crystal, space group, theory, result
Hg3ZnSeTe3, "Cm, #8", r2SCAN meta-GGA, volume of the conventional unit cell 514.0 Å³; number of formula units Z 2
Mg2TiSiO6, "R3, #146", r2SCAN meta-GGA, "cell volume (hexagonal axes, Z = 3) 283.8 Å³"
CsScCdCl6, "P312, #149", PET-OMat-S (machine-learned potential), conventional cell volume (Z = 1) 311.7 Å³
rocksalt LaP, -, AM05, unit cell volume (8 atoms) 214.0 Å³; volume per atom 26.75 Å³
Ni2AuSb, "Fm-3m, #225", MACE-MPA-0 (machine-learned potential), volume of the unit cell (16 atoms) 241.8 Å³
HfZrSn2O8, "C2/m, #12", DFT (PBE), cell volume V 306.9 Å³; number of formula units Z 2
LiMn2TeO6, Pc, r2SCAN meta-GGA, volume of the unit cell (20 atoms) 221.2 Å³
HoPdZn, "P-62m, #189", r2SCAN meta-GGA, cell volume 171.7 Å³; number of atoms in the cell 9; volume per atom 19.08 Å³
Fr3TlF6, P21/c, r2SCAN meta-GGA, unit cell volume (20 atoms) 496.8 Å³; volume per atom 24.84 Å³
HgSbAs, P3m1, optB86b-vdW, unit cell volume (Z = 1) 79.57 Å³; volume per atom 26.52 Å³
PtAl2, "Pnma, #62", r2SCAN meta-GGA, cell volume V (Z = 4) 185.3 Å³; volume per atom 15.44 Å³
WS2, "P-6m2, #187", r²SCAN+D3(BJ), unit-cell volume (Z = 1) 58.74 Å³; volume per atom 19.58 Å³
KTaSe2, "P6_3/mmc, #194", HSE06 hybrid DFT, cell volume 179.4 Å³; number of atoms in the cell 8
Cd7Al, "P4/mmm, #123", DFT (PBEsol), volume of the unit cell 165.2 Å³; number of formula units Z 1
Ni5S8, R-3m, DFT (PBE), conventional cell volume (hexagonal axes) 610.4 Å³; number of atoms in the cell 39
LaFI2, R3m, HSE06+D3, "unit-cell volume (hexagonal axes, Z = 3) 383.7 Å³"
P4O6, "Cmcm, #63", r²SCAN+D4, unit cell volume 658.0 Å³; number of formula units Z 4
Tm2MgGe2, "P4/mbm, #127", r2SCAN meta-GGA, unit cell volume (Z = 2) 213.2 Å³
HfZr2Se6, "P-31m, #162", PBE+D3(BJ), unit cell volume (Z = 1) 218.1 Å³
HfZr3Ti3Mg, P3m1, DFT (PBEsol), unit cell volume 319.5 Å³; number of formula units Z 2
HfTi2PdNi3As4, "Pm, #6", MS-B86bl, cell volume (11 atoms) 169.9 Å³; volume per atom 15.44 Å³
Lu5Si5O17, "P1, #1", r2SCAN meta-GGA, volume of the conventional unit cell 690.1 Å³; number of atoms in the cell 54; volume per atom 12.78 Å³
Ca6SnSiO2, "P4/mmm, #123", r2SCAN meta-GGA, unit cell volume 216.6 Å³; number of formula units Z 1
BaSrHfTiO6, Pmm2, DFT (PBE), unit cell volume (10 atoms) 137.6 Å³; volume per atom 13.76 Å³